DFT-r2SCAN gives LiSrGaN₂ (space group C2/m) (T = 300 K) a phonon thermal conductivity in the a direction inside one 100 nm grain of 2.2 W/m-K, an intragrain lattice thermal conductivity along b for a grain size of 100 nm of 1.9 W/m-K and a κL along c in a single 100 nm grain of 2.0 W/m-K.
DFT-r2SCAN predicts that AgScHfS₄ (space group Imma) (T = 300 K) has a phonon thermal conductivity in the a direction inside one 100 nm grain of 1.9 W/m-K, an intragrain lattice thermal conductivity along b for a grain size of 100 nm of 1.8 W/m-K and a κL along c in a single 100 nm grain of 1.4 W/m-K.
DFT-r2SCAN gives B6O (space group Cmcm) (at 600 K) a phonon thermal conductivity in the a direction inside one 100 nm grain of 36 W/m-K, an intragrain lattice thermal conductivity along b for a grain size of 100 nm of 24 W/m-K and a κL along c in a single 100 nm grain of 26 W/m-K.
DFT-r2SCAN predicts that Ba₂SrSc₂O₆ (space group I4/mmm) (T = 600 K) has a phonon thermal conductivity in the a direction inside one 100 nm grain of 2.3 W/m-K, an intragrain lattice thermal conductivity along b for a grain size of 100 nm of 2.3 W/m-K and a κL along c in a single 100 nm grain of 1.2 W/m-K.
DFT-r2SCAN predicts that brownmillerite Sr₂ScGaO₅ (T = 300 K) has a phonon thermal conductivity in the a direction inside one 100 nm grain of 2.4 W/m-K, an intragrain lattice thermal conductivity along b for a grain size of 100 nm of 2.4 W/m-K and a κL along c in a single 100 nm grain of 2.4 W/m-K.
DFT-r2SCAN gives La6Cu6O17 (space group P312) (at 300 K) (remark: metallic, and in good metals electrons carry most of the heat; the lattice part leaves out scattering by electrons, so may be too high) a phonon thermal conductivity in the a direction inside one 100 nm grain of 1.3 W/m-K, an intragrain lattice thermal conductivity along b for a grain size of 100 nm of 1.3 W/m-K and a κL along c in a single 100 nm grain of 1.3 W/m-K.
r2SCAN+U predicts that 2H-CuFeO₂ (T = 600 K) has a phonon thermal conductivity in the a direction inside one 100 nm grain of 4.9 W/m-K, an intragrain lattice thermal conductivity along b for a grain size of 100 nm of 4.9 W/m-K and a κL along c in a single 100 nm grain of 9.4 W/m-K.
DFT-r2SCAN gives La2O2(O2) (space group Immm) (at 300 K) a phonon thermal conductivity in the a direction inside one 100 nm grain of 8.3 W/m-K, an intragrain lattice thermal conductivity along b for a grain size of 100 nm of 7.2 W/m-K and a κL along c in a single 100 nm grain of 3.2 W/m-K.
DFT-r2SCAN predicts that Ba₆Sc₂W₃O₁₈ (space group R3̄m) (T = 300 K) has a phonon thermal conductivity in the a direction inside one 100 nm grain of 2.9 W/m-K, an intragrain lattice thermal conductivity along b for a grain size of 100 nm of 2.9 W/m-K and a κL along c in a single 100 nm grain of 2.0 W/m-K.
r2SCAN+U predicts that Na₂Ni(SeO₄)₂·2H₂O (space group P1̄) (T = 300 K) has a phonon thermal conductivity in the a direction inside one 100 nm grain of 2.4 W/m-K, an intragrain lattice thermal conductivity along b for a grain size of 100 nm of 1.8 W/m-K and a κL along c in a single 100 nm grain of 1.3 W/m-K.
DFT-r2SCAN gives BaIn(BO₃)F₂ (space group P6₃/m) (T = 300 K) a phonon thermal conductivity in the a direction inside one 100 nm grain of 1.0 W/m-K, an intragrain lattice thermal conductivity along b for a grain size of 100 nm of 1.0 W/m-K and a κL along c in a single 100 nm grain of 1.6 W/m-K.
DFT-r2SCAN gives ZnZrNb₂O₈ (space group P2) (T = 300 K) a phonon thermal conductivity in the a direction inside one 100 nm grain of 2.8 W/m-K, an intragrain lattice thermal conductivity along b for a grain size of 100 nm of 1.7 W/m-K and a κL along c in a single 100 nm grain of 3.6 W/m-K.